Simulation summary

With rev-vdW-DF2, we obtain for Rb2HfI6 (P-3) a conventional cell volume of 372.3 Å³ and a number of formula units Z of 1.
With PET-OMat-S (machine-learned potential), we obtain for tetragonal Fe₂InSe₂ (I4/mmm) a unit cell volume of 204.8 Å³ and a number of formula units Z of 2.
With DFT (r2SCAN), we obtain for Y2O (I41/amd) a cell volume V (Z = 4) of 242.1 Å³ and a volume per atom of 20.18 Å³.
Calculations on cubic Nb₂MoIr (Fm3̄m) with hybrid DFT (HSE06) yield a volume of the unit cell of 257.7 Å³ and a number of formula units Z of 4.
Calculations on tetragonal NaF₅ (I4₁/amd) with DFT (r2SCAN) yield a unit-cell volume (Z = 4) of 309.6 Å³ and a volume per atom of 12.90 Å³.
Calculations on trigonal Nb₃Si₅C₈ (P3m1) with DFT (r2SCAN) yield a volume of the unit cell (16 atoms) of 189.4 Å³.
With hybrid DFT (HSE06), we obtain for ZrRhGa (Pnma) a conventional cell volume of 203.4 Å³, a number of formula units Z of 4 and a volume per atom of 16.95 Å³.
Calculations on rhombohedral FeAl₂Te₄ (R3̄m) with r2SCAN+rVV10 yield a unit cell volume (hexagonal axes, Z = 3) of 619.9 Å³.
With r2SCAN+U, we obtain for tetragonal Ba₃FeIrO₇ (I4mm) a volume of the conventional unit cell (Z = 2) of 352.3 Å³ and a volume per atom of 14.68 Å³.
With DFT (PBEsol), we obtain for cubic Co₇Ge (Fm3̄m) a cell volume V of 343.4 Å³, a number of atoms in the cell of 32 and a volume per atom of 10.73 Å³.
Calculations on InGaMgO4 (R3m) with DFT (PBE) yield a volume of the unit cell (hexagonal axes) of 253.6 Å³ and a number of formula units Z of 3.
Calculations on trigonal GeSi₄C (P3m1) with BEEF-vdW yield a unit cell volume of 213.8 Å³ and a number of atoms in the cell of 12.
With SOGGA, we obtain for Eu2Ir3Pt (R-3m) a unit cell volume (hexagonal axes) of 322.0 Å³, a number of formula units Z of 3 and a volume per atom of 17.89 Å³.
With DFT (r2SCAN), we obtain for MnAlB (Cmcm) a unit cell volume of 126.0 Å³ and a number of atoms in the cell of 12.
With r2SCANh, we obtain for orthorhombic BeScAlS₄ (Pnma) a unit-cell volume (Z = 4) of 544.0 Å³.
Calculations on tetragonal Ba₂Pt₃AuIn₄ (P4̄m2) with DFT (r2SCAN) yield a conventional cell volume of 250.4 Å³, a number of atoms in the cell of 10 and a volume per atom of 25.04 Å³.
Calculations on hexagonal diamond elemental tin with DFT (PBEsol) yield a volume of the conventional unit cell (4 atoms) of 138.4 Å³.
With HSE06+D3(BJ), we obtain for rhombohedral chromium(IV) oxide (R3m) a cell volume V (hexagonal axes, Z = 3) of 83.31 Å³ and a volume per atom of 9.256 Å³.
Calculations on ZnWO4 (P-1) with r2SCAN+U yield a unit cell volume (12 atoms) of 154.0 Å³.
Calculations on monoclinic CaHo₃Ni₄B₁₆ (Pm) with DFT (r2SCAN) yield a volume of the unit cell (Z = 1) of 228.2 Å³ and a volume per atom of 9.510 Å³.
Calculations on monoclinic Ca₃Y(BO₃)₃ (Cm) with DFT (PBEsol) yield a unit cell volume (Z = 2) of 385.3 Å³.
Calculations on PbZn5S6 (P3m1) with DFT (PBEsol) yield a unit cell volume (12 atoms) of 252.9 Å³.
With r2SCAN+U, we obtain for triclinic CsCuFeF₆ (P1) a unit cell volume (18 atoms) of 281.5 Å³.
With PBE+U, we obtain for orthorhombic Sr₄Fe₆SbO₁₂ (Fmm2) a conventional cell volume (Z = 4) of 1916 Å³.
With DFT (r2SCAN), we obtain for monoclinic Pb₉Cd₃SeS₅Te₆ (Cm) a cell volume of 1400 Å³ and a number of atoms in the cell of 48.
Calculations on Mg2AsI5Br2 (P-1) with hybrid DFT (HSE06) yield a conventional cell volume of 774.0 Å³ and a number of formula units Z of 2.
With r2SCAN+rVV10, we obtain for orthorhombic Pb₆Te₃SeS₂ (Pmmm) a volume of the unit cell of 368.6 Å³, a number of atoms in the cell of 12 and a volume per atom of 30.72 Å³.
With DFT (r2SCAN), we obtain for hexagonal Ni₂Sn (P6₃/mmc) a volume of the conventional unit cell (Z = 2) of 81.54 Å³.
Calculations on orthorhombic ZrPt₈Al₂ (Immm) with DFT (r2SCAN) yield a volume of the conventional unit cell of 346.7 Å³, a number of atoms in the cell of 22 and a volume per atom of 15.76 Å³.
Calculations on trigonal MgI₂O₆ (P3) with PBE+D3(BJ) yield a conventional cell volume of 127.2 Å³ and a number of atoms in the cell of 9.
Calculations on orthorhombic CaPb₂F₆ (Immm) with DFT (r2SCAN) yield a unit cell volume (Z = 2) of 287.6 Å³.
Calculations on orthorhombic RaSrCu₄O₈ (Pmmm) with hybrid DFT (HSE06) yield a unit-cell volume of 215.5 Å³, a number of atoms in the cell of 14 and a volume per atom of 15.39 Å³.